Q: What does r2SCAN+rVV10 give for Sc6Sn2BiTe3 (C2/m)?
A: The distance to the convex hull is 27 meV/atom, the cohesive energy per atom is 4.59 eV per atom, the DOS at the Fermi level is 0.25 per eV per atom, the γ_bare is 7.2 mJ/(mol K²), the volumetric mass density is 5.93 g/cm^3 and the ΔH_f (incl. SOC) is -1.060 eV per atom.

Task: estimate the r2SCAN meta-GGA result for RuRhPt₆ (C2/m).
Answer: distance to the convex hull 16 meV/atom, cohesive energy per atom 5.73 eV per atom, DOS at the Fermi level 1.31 per eV per atom, γ_bare 24.72 mJ/(mol K²), volumetric mass density 19.12 g/cm^3 and ΔH_f (incl. SOC) -0.005 eV per atom

Task: estimate the r2SCAN+rVV10 result for glassy aluminum yttrium zirconium oxide (Al₀.₇₆Y₀.₁₂Zr₀.₁₂O₁.₅₆) (remark: a learned potential made the glass).
Answer: phonon entropy S_ph (T = 300 K) 1.79 k_B per atom and zero point energy E_ZP 84.5 meV/atom

Task: estimate the r2SCAN meta-GGA result for Sc₂IrAu (P4/mmm).
Answer: distance to the convex hull 15 meV/atom, cohesive energy per atom 5.63 eV per atom, DOS at the Fermi level 0.47 per eV per atom, γ_bare 4.44 mJ/(mol K²), volumetric mass density 11.08 g/cm^3 and ΔH_f (incl. SOC) -0.987 eV per atom

Q: What does PBEsol+DMFT give for Co₂PtNi₈ (C2/m)?
A: The Sommerfeld coefficient is 211.2 mJ/(mol K²).

Q: What does r2SCAN+rVV10 give for CsIrP (P4/nmm)?
A: The distance to the convex hull is 0.0 meV/atom, the cohesive energy per atom is 4.61 eV per atom, the DOS at the Fermi level is 0.34 per eV per atom, the γ_bare is 2.43 mJ/(mol K²), the volumetric mass density is 6.39 g/cm^3 and the ΔH_f (incl. SOC) is -0.615 eV per atom.

Task: estimate the PBEsol+DMFT result for Nb₄Ti₃Mo₂ (P-3m1) (in the Nb₄W₃Mo₂ lattice).
Answer: Sommerfeld coefficient 39.267 mJ/(mol K²)

Task: estimate the r2SCAN meta-GGA result for SrRhCuAs₂ (I-4m2).
Answer: distance to the convex hull 94 meV/atom, cohesive energy per atom 4.07 eV per atom, DOS at the Fermi level 0.61 per eV per atom, γ_bare 7.20 mJ/(mol K²) and volumetric mass density 6.88 g/cm^3

Task: estimate the r2SCAN+rVV10 result for glassy ITZO (In:Sn:Zn = 52:28:20) (remark: a learned potential made the glass).
Answer: phonon entropy S_ph (T = 300 K) 2.62 k_B per atom and zero point energy E_ZP 62.2 meV/atom

Q: What does r2SCAN meta-GGA give for Hf2S (P63/mmc)?
A: The C_V at 50 K is 21.3 J/(mol K), the C_V at 100 K is 45.3 J/(mol K), the C_V at 200 K is 63.9 J/(mol K), the C_V at 298 K is 69.3 J/(mol K), the C_V at 600 K is 73.5 J/(mol K) and the C_V at 1000 K is 74.4 J/(mol K).

Task: estimate the PBEsol+DMFT result for tetragonal ZnV₂O₄ (external pressure of 6 GPa).
Answer: Sommerfeld coefficient 24.031 mJ/(mol K²)

Task: estimate the r2SCAN meta-GGA result for LaNb2Ru2 (I4/mmm).
Answer: distance to the convex hull 59 meV/atom, cohesive energy per atom 6.12 eV per atom, DOS at the Fermi level 0.77 per eV per atom, γ_bare 9.10 mJ/(mol K²) and volumetric mass density 8.39 g/cm^3

Q: What does r2SCAN+U+rVV10 give for Cs₂VI₆ (R-3m)?
A: The distance to the convex hull is 51 meV/atom, the DOS at the Fermi level is 1.08 per eV per atom, the γ_bare is 22.86 mJ/(mol K²), the volumetric mass density is 4.90 g/cm^3 and the ΔH_f (incl. SOC) is -1.051 eV per atom.

Task: estimate the r2SCAN meta-GGA result for Sc₄PtGa₁₂ (Im-3m).
Answer: distance to the convex hull 14 meV/atom, cohesive energy per atom 3.87 eV per atom, DOS at the Fermi level 0.19 per eV per atom, γ_bare 7.8 mJ/(mol K²), volumetric mass density 6.95 g/cm^3 and ΔH_f (incl. SOC) -0.577 eV per atom

Task: estimate the r2SCAN, harmonic result for Fe₅CoGe₂ (Pn-3m).
Answer: first phonon band gap edge ratio from r2SCAN (upper/lower, 1 when there is no gap) 1, ZPVE (r²SCAN) 37.1 meV/atom and vib. entropy (298 K, r2SCAN) 230.4 J/(mol K)

Task: estimate the PBEsol+DMFT result for Mo₂IrRh (P4/mmm).
Answer: Sommerfeld coefficient 5.216 mJ/(mol K²)

Task: estimate the r2SCAN meta-GGA result for BaBiPtO₆ (P312).
Answer: distance to the convex hull 42 meV/atom, cohesive energy per atom 4.32 eV per atom, DOS at the Fermi level 0.57 per eV per atom, γ_bare 12.15 mJ/(mol K²), volumetric mass density 7.14 g/cm^3 and ΔH_f (incl. SOC) -1.285 eV per atom

Task: estimate the r2SCAN meta-GGA result for Mg₂IrZn₃ (R-3m).
Answer: distance to the convex hull 0.0 meV/atom, cohesive energy per atom 2.88 eV per atom, DOS at the Fermi level 0.34 per eV per atom, γ_bare 4.86 mJ/(mol K²), volumetric mass density 7.74 g/cm^3 and ΔH_f (incl. SOC) -0.381 eV per atom

Q: What does r2SCAN meta-GGA give for LuRe2 (P63/mmc)?
A: The distance to the convex hull is 0.0 meV/atom, the cohesive energy per atom is 6.82 eV per atom, the DOS at the Fermi level is 0.68 per eV per atom, the γ_bare is 4.77 mJ/(mol K²), the volumetric mass density is 16.92 g/cm^3 and the ΔH_f (incl. SOC) is -0.358 eV per atom.

Q: What does r2SCAN meta-GGA give for GdEr4Al15 (R-3m)?
A: The distance to the convex hull is 2 meV/atom, the DOS at the Fermi level is 0.27 per eV per atom, the γ_bare is 12.8 mJ/(mol K²), the volumetric mass density is 5.42 g/cm^3 and the net moment μ_net not counting the erbium 4f electrons is 0.00 μB per formula unit.

Task: estimate the r2SCAN meta-GGA result for Ba2Mg6AgGa (R-3m).
Answer: distance to the convex hull 68 meV/atom, cohesive energy per atom 2.14 eV per atom, DOS at the Fermi level 0.47 per eV per atom, γ_bare 11.0 mJ/(mol K²) and volumetric mass density 3.41 g/cm^3

Q: What does r2SCAN+U, quasi-harmonic to first order, at constant pressure, with the electrons' part, if any give for Mg₉Fe₃Al₈Si₁₂O₄₈ (C2)?
A: The r2SCAN+U isobaric heat capacity at 300 K is 1344 J/(mol K).

Task: estimate the r2SCAN, harmonic, at constant volume result for TlBaMg₃V₃O₁₂ (C2/c).
Answer: molar heat capacity at constant volume at 298 K (harmonic, r²SCAN) 376 J/(mol K)

Q: What does r2SCAN meta-GGA give for SrNi₄Zn₈ (I4/mmm)?
A: The distance to the convex hull is 39 meV/atom, the cohesive energy per atom is 2.69 eV per atom, the DOS at the Fermi level is 0.46 per eV per atom, the γ_bare is 14.3 mJ/(mol K²) and the volumetric mass density is 7.58 g/cm^3.